First-principles data

Compound & Space group & System & Functional & Result \\
\hline
BaSr2Zn & I4/mmm & - & r²SCAN & lowest zone-centre optic mode frequency (negative when imaginary) 47.14 cm^-1 \\
palladium dioxide & R$\bar{3}$m & - & rVV10 & lowest zone-centre optic mode frequency (negative when imaginary) 455.8 cm^-1 \\
HfV$_{2}$N & P4/nmm & - & PET-OMat-S (machine-learned potential) & lowest zone-centre optic mode frequency (negative when imaginary) 94.90 cm^-1 \\
TiTaVRh & F-43m & - & GGA-PBEsol & lowest zone-centre optic mode frequency (negative when imaginary) 179.6 cm^-1; electron-phonon coupling constant λ 0.347; electronic MFP λ$_{e}$ (T = 300 K) 6.817 nm \\
Y$_{2}$NiZn & P4/mmm & - & DFT-LDA & lowest zone-centre optic mode frequency (negative when imaginary) 96.39 cm^-1 \\
Y$_{3}$GaAlN$_{5}$ & I4mm & - & r²SCAN & lowest zone-centre optic mode frequency (negative when imaginary) -288.8 cm^-1 \\
Ni$_{2}$AgGa & I4/mmm & - & r²SCAN & lowest zone-centre optic mode frequency (negative when imaginary) 142.9 cm^-1 \\
GaAl$_{3}$N$_{2}$P$_{2}$ & P3m1 & - & HSE & lowest zone-centre optic mode frequency (negative when imaginary) 82.75 cm^-1 \\
ε-Ag$_{3}$Sn & - & uniaxial [010] strain of +1.5% & PET-MAD-S 1.6 (machine-learned potential) & lowest zone-centre optic mode frequency (negative when imaginary) 58.42 cm^-1 \\
HfMoGe & Pnma & +3% biaxial strain in the (100) plane & SevenNet-l3i5 (machine-learned potential) & lowest zone-centre optic mode frequency (negative when imaginary) 69.29 cm^-1 \\
Y$_{6}$MoO$_{12}$ & R$\bar{3}$ & uniaxial [11$\bar{2}$0] strain of -1.5% & r²SCAN & lowest zone-centre optic mode frequency (negative when imaginary) 110.0 cm^-1; ⟨ε$_{∞}$⟩ 4.458; orientationally averaged refractive index in the long-wavelength limit 2.111 \\
TaTiCN & P$\bar{6}$m2 & - & GGA-PBEsol & lowest zone-centre optic mode frequency (negative when imaginary) 50.16 cm^-1 \\